First-principles data

Q: What does r2SCAN+D3(BJ)-ATM give for CsCl-type CaPd [Pm-3m]?
A: The conventional cell volume is 42.34 Å³, the number of formula units Z is 1 and the volume per atom is 21.17 Å³.

Task: estimate the HSE06 result for LiAg2F4 [I-4].
Answer: conventional cell volume 216.7 Å³, number of formula units Z 2 and volume per atom 15.48 Å³

Task: estimate the SevenNet-0 (machine-learned potential) result for Y3P2Bi [P-3m1].
Answer: conventional cell volume 302.3 Å³ and number of atoms in the cell 12

Task: estimate the HSE06 result for WHfSi2 [P2_1/m].
Answer: conventional cell volume 124.0 Å³, number of formula units Z 2 and volume per atom 15.49 Å³

Q: What does r²SCAN give for langasite-type BNGS?
A: The conventional cell volume (23 atoms) is 328.2 Å³ and the volume per atom is 14.27 Å³.

Task: estimate the r²SCAN result for CoNi3Cu2 [P3m1].
Answer: conventional cell volume 64.91 Å³ and number of atoms in the cell 6

Task: estimate the r2SCAN+D4 result for BiIrSe3 [Pnma].
Answer: conventional cell volume 462.0 Å³ and number of atoms in the cell 20

Q: What does PBEsol give for YAl3N4 [C2/m]?
A: The conventional cell volume (Z = 2) is 159.5 Å³.

Task: estimate the PET-OMat-S (machine-learned potential) result for Ti3Co4Cu [R-3m].
Answer: conventional cell volume (hexagonal axes, 24 atoms) 299.5 Å³ and volume per atom 12.48 Å³

Q: What does rev-vdW-DF2 give for GST124 (GeSb2Te4) [R3m]?
A: The conventional cell volume (hexagonal axes, 21 atoms) is 665.4 Å³.

Q: What does r²SCAN give for La2Pd3Al2 [Cmcm]?
A: The conventional cell volume is 598.6 Å³ and the number of atoms in the cell is 28.

Q: What does PBEsol give for Cr2GeO4F2 [Pnma] (remark: not the ground state)?
A: The conventional cell volume (Z = 4) is 391.1 Å³.

Q: What does PET-MAD-S 1.6+D3(BJ) (machine-learned potential) give for CuC6F5 [Cmcm]?
A: The conventional cell volume (Z = 4) is 581.0 Å³.

Task: estimate the PET-OMAD-S (machine-learned potential) result for TiMoN [I-4m2].
Answer: conventional cell volume (Z = 4) 140.0 Å³ and volume per atom 11.67 Å³

Q: What does r2SCAN+rVV10 give for In5BiSb4 [I-4]?
A: The conventional cell volume (Z = 2) is 705.8 Å³ and the volume per atom is 35.29 Å³.

Task: estimate the PBEsol result for Sr2MnO2Cl2 [I4/mmm].
Answer: conventional cell volume (Z = 2) 245.8 Å³

Task: estimate the r²SCAN result for Zr3Nb2Ir3 [P6_3/mcm].
Answer: conventional cell volume (Z = 2) 294.9 Å³ and volume per atom 18.43 Å³

Q: What does r²SCAN give for K5MnH8 [Cmmm]?
A: The conventional cell volume is 574.0 Å³, the number of atoms in the cell is 28 and the volume per atom is 20.50 Å³.

Task: estimate the r2SCAN+D4 result for cubic zirconium(IV) nitride.
Answer: conventional cell volume 308.6 Å³ and number of formula units Z 4

Task: estimate the PBEsol result for Ta2Ti3C2N3 [P3m1].
Answer: conventional cell volume 103.3 Å³ and number of formula units Z 1

Q: What does r2SCAN+rVV10 give for FrAuPaTe3 [Cmcm]?
A: The conventional cell volume is 873.4 Å³, the number of atoms in the cell is 24 and the volume per atom is 36.39 Å³.

Task: estimate the r²SCAN result for Na5CuO2S [P4/mmm].
Answer: conventional cell volume (Z = 1) 165.3 Å³ and volume per atom 18.37 Å³

Q: What does r2SCAN+rVV10 give for Y3SiTe2 [I4/mmm]?
A: The conventional cell volume is 334.2 Å³ and the number of formula units Z is 2.

Task: estimate the r²SCAN result for Fe3Ru4Al8 [R-3m].
Answer: conventional cell volume (hexagonal axes, 90 atoms) 1221 Å³

Task: estimate the HSE06 result for Ca3PbSe4 [Pmmm].
Answer: conventional cell volume (8 atoms) 217.3 Å³

Q: What does PET-OMAD-S (machine-learned potential) give for ScNi2Si2 [I4/mmm]?
A: The conventional cell volume is 135.5 Å³ and the number of formula units Z is 2.

Task: estimate the PBEsol result for silica (SiO2) [Fddd].
Answer: conventional cell volume 665.1 Å³ and number of atoms in the cell 48

Q: What does r²SCAN give for Li2Mn3O5 [C2/m]?
A: The conventional cell volume (20 atoms) is 185.4 Å³ and the volume per atom is 9.270 Å³.

Q: What does r²SCAN give for VW6Os [I4/mmm]?
A: The conventional cell volume is 245.8 Å³ and the number of atoms in the cell is 16.

Q: What does HSE06 give for NaCl-type magnesium selenide?
A: The conventional cell volume (Z = 4) is 162.4 Å³ and the volume per atom is 20.30 Å³.

Q: What does r2SCAN+SOC give for WRu3 [Pm-3m]?
A: The conventional cell volume (Z = 1) is 56.33 Å³ and the volume per atom is 14.08 Å³.

Q: What does r²SCAN give for BeAl2Si2O8 [I4_1/acd]?
A: The conventional cell volume (104 atoms) is 901.7 Å³.